Calculated properties

[DFT-HSE06] orthorhombic Ru6TaMo5Ni4 [Fmm2]: electronic density of states near the Fermi level (within about 0.4 eV) = 0.586 states/eV per atom
[DFT-HSE06] orthorhombic Pd5Tl [Cmmm]: electronic density of states near the Fermi level (within about 0.2 eV) = 0.477 states/eV per atom
[DFT-r2SCAN] MnIr2Sn4 [R-3m] (remark: not the ground state; doubtful: it relaxed to a cell whose proportions differ from the given one's by over 8%; without LO-TO splitting): highest phonon wavenumber at q = 0 (without LO–TO splitting) = 182 cm^-1
[DFT-r2SCAN] rhombohedral ordered CaMg1.5Zn0.5 [R-3m]: Zn 3d orbital occupancy per atom = 10, centre of gravity of the occupied Zn 3d states with respect to the Fermi energy = -7.15 eV
[DFT-r2SCAN] tetragonal NbNiRhGa [I-4m2]: C_abs/V of a small sphere in water (400–700 nm) = 9.0 μm²/μm³, C_abs/V of a small sphere in water (700–1350 nm) = 3.3 μm²/μm³
[DFT-r2SCAN] monoclinic potassium chlorate [P2_1/m]: K rms displacement from equilibrium along a, ⟨u_a²⟩^(1/2), at 298 K = 0.146 Å, square root of the b-axis mean-square displacement of K at 298 K = 0.159 Å, u_rms of K along c at 298 K = 0.169 Å, Cl rms displacement from equilibrium along a, ⟨u_a²⟩^(1/2), at 298 K = 0.142 Å, square root of the b-axis mean-square displacement of Cl at 298 K = 0.157 Å, u_rms of Cl along c at 298 K = 0.146 Å
[r2SCAN with HSE06 band edges] orthorhombic Sr2PO3N [Pnma], N self-interstitial: charge-state transition level (0/-1) referenced to the VBM = 2.84 eV, charge-state transition level (0/-1) under the CBM = 2.41 eV
[DFT-r2SCAN] orthorhombic ordered CdBeS1.5Se0.5 [Amm2], at 2.5 GPa: lowest optical-branch frequency at the BZ center (negative for an imaginary mode) = 46.45 cm^-1, mean clamped-ion dielectric constant = 5.592, n_avg (long-wavelength limit, mean over directions) = 2.365
[r2SCAN-L] MgCdSnS3 [P3m1]: hole effective mass (harmonic mean over directions) = 0.593 m_0
[PBEsol+DMFT] HfRh2P2 [P-3m1]: largest long-lived d-shell local moment in the paramagnetic state = 0.059 Bohr magnetons, maximum instantaneous local moment of a d shell = 1.195 Bohr magnetons, quasiparticle mass enhancement = 1.055
[DFT-r2SCAN] orthorhombic Sr2Zn3Sn6 [Cmcm], (110) surface: E_surf = 0.7 J m⁻²
[DFT-r2SCAN] BaRh2In [P63/mmc]: unscreened plasma frequency = 3.64 eV, √⟨v_F²⟩ = 3.83 ×10⁵ m/s, product of electrical resistivity ρ and carrier mean free path λ = 17.2 ×10⁻¹⁶ Ω m², smallest intraband plasma frequency = 1.92 eV, plasma frequency along the direction where it is highest = 4.25 eV, resistivity–mean free path product along the best axis = 12.8 ×10⁻¹⁶ Ω m²
[DFT-r2SCAN] orthorhombic SrMgAgIn2 [Imm2]: imaginary dielectric function ε2 (interband only) at 0.5 eV = 38, imaginary dielectric function ε2 (interband only) at 0.75 eV = 22, imaginary dielectric function ε2 (interband only) at 1 eV = 13, imaginary dielectric function ε2 (interband only) at 1.25 eV = 13, imaginary dielectric function ε2 (interband only) at 1.5 eV = 18, imaginary dielectric function ε2 (interband only) at 2 eV = 19
[DFT-r2SCAN] trigonal ordered TiTa0.5Nb0.5C [P3m1]: cell length a = 3.087 Å, c-axis length = 19.72 Å
[DFT-r2SCAN] monoclinic Ni3PtSi4 [P2_1/m], dilute limit of P doping (remark: it replaces Si; with a chemical potential of -0.31 eV for the replaced atom): dissolution energy from the elemental solute = -0.11 eV
[DFT (LDA)] tetragonal FePt3Mg2 [P4/mmm]: net spin moment = 0.6 μB/atom